Simulation summary

| Crystal | Space group | Case | Method | Remark | Result |
|---|---|---|---|---|---|
| SrLaNi8B2 | P6/mmm | - | DFT-r2SCAN | - | shear modulus 71.9 GPa; E-modulus 186 GPa; Poisson coefficient 0.29; ρ_calc 7.76 g/cm^3; modulus of hydrostatic compression 149 GPa; A_U 0.07 |
| Na2HgSiSSe3 | Cm | - | DFT-HSE06 | - | calculated minimum direct band gap 2.202 eV; median of the energy distribution of optical transitions 6.359 eV |
| ScHfO2 | P6_3/mmc | - | DFT-PBEsol | - | volume 11.1 Å³ per atom |
| amorphous Hf2La2O7 on 4H-SiC | - | - | dielectric-dependent PBE0 | a learned potential made the glass | calculated dielectric film band gap (E_g) 5.764 eV |
| Ba2PdCuP2 | P-6m2 | - | DFT-r2SCAN | - | Ba 5p orbital occupancy per atom 6.0; E_F-referenced center of mass of the occupied Ba 5p partial DOS -13.31 eV; Pd 4d orbital occupancy per atom 9.4; E_F-referenced center of mass of the occupied Pd 4d partial DOS -3.01 eV; Cu 3d orbital occupancy per atom 9.8; E_F-referenced center of mass of the occupied Cu 3d partial DOS -2.75 eV |
| YbNi4Cd(100) surface | F-43m | outermost layer a half-occupied layer of Cd, subsurface 2 Ni | DFT-r2SCAN | - | E_vac − E_F 4.27 eV |
| Na2Li2SnO4 | C2/m | - | DFT (LDA) | - | volume 11.6 Å³ per atom |
| Mg2RhAg(103) surface | P4/mmm | - | DFT-r2SCAN | - | E_vac − E_F 3.85 eV |
| Cs2KNpF6 | R-3m | - | DFT-r2SCAN | - | saturation magnetization 0.20 T |
| Bi6TeO12 | R-3 | interstitial O | r²SCAN+rVV10 with HSE06 band edges | further charges may be stable | PL band width W(300 K) for electron capture by the +2 state 0.55 eV |
| bixbyite-type ytterbium(III) sulfide | - | - | r²SCAN+rVV10 | - | magnetization M 0.20 Bohr magnetons per atom |
| antiperovskite Mn3SnN | Pm-3m | dilute O solute on N's site | DFT-r2SCAN | with a chemical potential of -1.43 eV for the replaced atom | solution energy relative to the elemental solute -2.68 eV |
| NbNiPd | Cmcm | - | DFT-r2SCAN | - | absorptive part ε_2 of the interband dielectric function averaged from 800 to 2500 nm 38 |
| AcAgCl4 | C2/m | - | r²SCAN+rVV10 | - | ΔE_f -2.11 eV atom⁻¹ |
| Pt2CuAg | R-3m | - | DFT-r2SCAN | - | volume 14.8 Å³ per atom |
| Ta4Ru5Al | P4/mmm | - | DFT-r2SCAN | - | imaginary part of the interband dielectric function at 0.5 eV 76; imaginary part of the interband dielectric function at 0.75 eV 52; imaginary part of the interband dielectric function at 1 eV 26; imaginary part of the interband dielectric function at 1.25 eV 22; imaginary part of the interband dielectric function at 1.5 eV 20; imaginary part of the interband dielectric function at 2 eV 21 |
| tin monosulfide | Cmc2_1 | negative charge carriers (e⁻) | HSE06 + SOC | - | maximum PF/τ at room temperature with a Seebeck coefficient of at least 100 μV/K in magnitude 5.9 ×10¹⁰ W/(m K² s); maximum PF/τ at 600 K with a Seebeck coefficient of at least 100 μV/K in magnitude 47 ×10¹⁰ W/(m K² s) |
| TlSr2OsO6 | P1 | - | DFT-r2SCAN | - | ⟨V_Bader⟩(Tl) 24.4 Å^3; ⟨V_Bader⟩(Sr) 16.9 Å^3; ⟨V_Bader⟩(Os) 9.6 Å^3; ⟨V_Bader⟩(O) 14.2 Å^3 |
| Sr3LaMn4O12 | Im-3m | - | r²SCAN+U | - | Sr 4d PDOS at E_F (states/eV/Sr atom) 0.001; La 5d PDOS at E_F (states/eV/La atom) 0.001; La 4f PDOS at E_F (states/eV/La atom) 0.00; Mn 3d PDOS at E_F (states/eV/Mn atom) 0.30; O 2p PDOS at E_F (states/eV/O atom) 0.043 |
| YZnGa | Imm2 | uniaxially strained by -1% along [001] | CHGNet 0.3.0 (machine-learned potential) | - | volume 20.2 Å³ per atom |
| Pd2PtCu | P4/mmm | - | N12 | - | lowest zone-center optical phonon frequency (negative if imaginary) 112.4 1/cm |
| AgTe2F9 | P-1 | - | DFT-HSE06 | - | calculated band-gap energy 5.50 eV |
| Co2CuGe3 | P2_1/c | - | DFT-r2SCAN | - | volume 13.5 Å³ per atom |
| Sc2FeC2 | Pnma | - | DFT-r2SCAN | - | volume 12.9 Å³ per atom |